Computed values

* Be3Al4N6 [P63/mmc]: HSE06 volume of the unit cell (Z = 2) 235.0 Å³
* Gd4Os7Ge6 [Im-3m]: PBE+U cell volume 599.1 Å³, number of atoms in the cell 34, volume per atom 17.62 Å³
* Mg2AgAu [P4/mmm]: r²SCAN unit cell volume (4 atoms) 70.76 Å³, volume per atom 17.69 Å³
* hafnium oxide [Pmn21]: MACE-MPA-0 (machine-learned potential) volume of the conventional unit cell (6 atoms) 67.64 Å³
* Cs2KMnF6 [Fm-3m]: revPBE+D3 unit cell volume (Z = 4) 790.4 Å³, volume per atom 19.76 Å³
* Fe2CoPt2Ni [P4mm]: MACE-MPA-0 (machine-learned potential) unit-cell volume (6 atoms) 79.14 Å³, volume per atom 13.19 Å³
* Ti3VC4 [Cmmm]: r²SCAN conventional cell volume (16 atoms) 156.6 Å³
* SrSnO2 [Cmc21]: LDA unit cell volume 259.4 Å³, number of formula units Z 4